First-principles data

BEEF-vdW gives Pt$_{5}$NiSnSi$_{2}$ (I$\bar{4}$m2) a cell volume V (18 atoms) of 304.7 Å³.

DFT (PBEsol) gives CoNiGe2 (Pmc21) a cell volume V (8 atoms) of 104.3 Å³.

r²SCAN, at 300 K with vibrations predicts that AlB2-type TiB2 (P6/mmm) has a cell volume V of 25.83 Å³, a number of formula units Z of 1 and a volume per atom of 8.610 Å³.

DFT (PBE) gives Ag$_{2}$Zn (I4/mmm) a cell volume V of 100.2 Å³ and a number of formula units Z of 2.

r²SCAN-L gives CoGe (P6/mmm) a cell volume V of 81.98 Å³ and a number of formula units Z of 3.

vdW-DF3-opt2 gives BaLaAu$_{4}$ (Cmmm) a cell volume V of 312.4 Å³ and a number of atoms in the cell of 12.

r²SCAN+rVV10 gives Sn2SiO6 (P21) a cell volume V (Z = 8) of 853.9 Å³.

PET-OMAD-S (machine-learned potential) predicts that CaMg$_{2}$H$_{6}$ (P4/mmm) has a cell volume V of 104.7 Å³ and a number of formula units Z of 1.

SevenNet-l3i5 (machine-learned potential) gives MnSi2 (I4/mcm) a cell volume V (Z = 4) of 150.4 Å³.

DFT (PBEsol) gives ZrMo$_{3}$N$_{4}$ (P$\bar{3}$m1) a cell volume V of 82.09 Å³ and a number of formula units Z of 1.

BEEF-vdW gives In$_{3}$Ga$_{2}$AlN$_{3}$As$_{3}$ (Cm) a cell volume V (Z = 2) of 472.2 Å³.

DFT (r2SCAN) gives YLi$_{2}$Ga$_{2}$ (I4/mmm) a cell volume V of 183.7 Å³ and a number of atoms in the cell of 10.

PBE+D3 gives BaGd2CuO5 (Pnma) a cell volume V of 506.9 Å³, a number of formula units Z of 4 and a volume per atom of 14.08 Å³.

rMS-RPBEl gives LaRuSn3 (I4mm) a cell volume V (10 atoms) of 250.4 Å³.

DFT (PBE) predicts that Er$_{3}$Fe$_{13}$C$_{2}$ (P6/mmm) has a cell volume V of 234.4 Å³ and a number of formula units Z of 1.

r²SCAN+rVV10 gives La$_{3}$Tl$_{3}$S$_{3}$TeSe$_{2}$ (Cm) a cell volume V of 748.4 Å³, a number of formula units Z of 2 and a volume per atom of 31.19 Å³.

DFT (r2SCAN) predicts that Pt$_{2}$AuB (R$\bar{3}$m) has a cell volume V (hexagonal axes, 12 atoms) of 174.0 Å³.

optB88-vdW gives NiAs-type PtSn (P6$_{3}$/mmc) a cell volume V (4 atoms) of 86.35 Å³ and a volume per atom of 21.59 Å³.

Stillinger-Weber (force field) gives Hg2Zn2SeSTe2 (Pmm2, orthorhombic) a cell volume V of 435.6 Å³, a number of atoms in the cell of 16 and a volume per atom of 27.23 Å³.

HSE12 predicts that Hf2Fe2IrRhAl2 (P-4m2) has a cell volume V (Z = 1) of 115.3 Å³.

r²SCAN-L predicts that Al5P2As3 (I-4m2) has a cell volume V of 435.4 Å³, a number of formula units Z of 2 and a volume per atom of 21.77 Å³.

DFT (r2SCAN) gives GaSc$_{3}$O$_{6}$ (R3) a cell volume V (hexagonal axes, 30 atoms) of 334.4 Å³.

SevenNet-l3i5 (machine-learned potential) predicts that KScSn$_{2}$O$_{6}$ (Amm2) has a cell volume V of 274.8 Å³, a number of formula units Z of 2 and a volume per atom of 13.74 Å³.

PET-OMat-S (machine-learned potential) gives BaNiGe$_{2}$ (P2$_{1}$/m) a cell volume V of 177.1 Å³, a number of atoms in the cell of 8 and a volume per atom of 22.14 Å³.

rVV10 predicts that BaIrO$_{3}$ (P6$_{3}$mc) has a cell volume V of 153.1 Å³ and a number of atoms in the cell of 10.

DFT (PBEsol) predicts that Ga4AlP4As (I-4m2) has a cell volume V (20 atoms) of 413.4 Å³.

DFT (r2SCAN) gives Y$_{3}$AlO$_{6}$ (Cmc2$_{1}$) a cell volume V (40 atoms) of 521.6 Å³ and a volume per atom of 13.04 Å³.

PET-OMat-S (machine-learned potential) gives BaSrNiWO$_{6}$ (F$\bar{4}$3m) a cell volume V of 532.9 Å³ and a number of atoms in the cell of 40.

rev-vdW-DF2 predicts that hexagonal Ge$_{2}$Sb$_{2}$Te$_{5}$ has a cell volume V (Z = 1) of 271.3 Å³.

MS-PBEl gives V$_{4}$N (Pm$\bar{3}$m) a cell volume V of 60.35 Å³ and a number of atoms in the cell of 5.

DFT (PBEsol) predicts that Ti$_{4}$MoAl$_{3}$ (I4/mmm) has a cell volume V (16 atoms) of 250.3 Å³.

PET-MAD-S 1.6+D3(BJ) (machine-learned potential) gives GeSi$_{3}$O$_{8}$ (C2/m) a cell volume V of 194.3 Å³ and a number of formula units Z of 2.